First-principles data

At the r2SCAN level, Zr2VAl3 (space group R-3m, rhombohedral) (+2.4% uniaxial strain along [0001]) shows a V/N of 18.0 Å^3/atom. According to GFN1-xTB (tight binding), ordered Ge0.5Si0.5C (space group P-6m2, hexagonal) (at 4.5 GPa) has a V/N of 15.3 Å^3/atom. According to MACE-MPA-0 (machine-learned potential), Mn2Fe2Pd3 (space group Imm2, orthorhombic) has a V/N of 13.8 Å^3/atom. At the r²SCAN+U+rVV10 level, Sn2WF8 (space group C2/m, monoclinic) shows a V/N of 16.5 Å^3/atom.